{"compound": "ZnSnAs2 (zinc tin arsenide)", "space_group": "R3m", "system": "free holes", "method": "r2SCAN+SOC", "remark": "The undoped crystal's own electrons and holes change the coefficient by 10 μV/K or more up to 10¹⁹ per cm³ at 300 K, up to 10²⁰ at 600 K and up to 10²⁰ at 900 K, and the second set's often at heavier doping and lower temperature too. Those values, of which some even have their sign reversed, hang on the gap, and on giving electrons and holes the same relaxation time. r2SCAN usually makes a gap too narrow. HSE06 gives these bands a gap of 0.04 eV", "maximum S²σ/τ at 300 K [×10¹⁰ W/(m K² s)]": 6.0, "maximum S²σ/τ at 600 K [×10¹⁰ W/(m K² s)]": 19, "maximum S²σ/τ at 900 K [×10¹⁰ W/(m K² s)]": 33}
{"compound": "In2Te2S", "space_group": "I41md", "system": "free holes", "method": "r2SCAN+SOC", "maximum S²σ/τ at 300 K [×10¹⁰ W/(m K² s)]": 21, "maximum S²σ/τ at 600 K [×10¹⁰ W/(m K² s)]": 51, "maximum S²σ/τ at 900 K [×10¹⁰ W/(m K² s)]": 70}